DFT results

At the rVV10 level, C22H24S2 (P-1) (at 1.5 GPa) shows a computed energy band gap of 2.4 eV.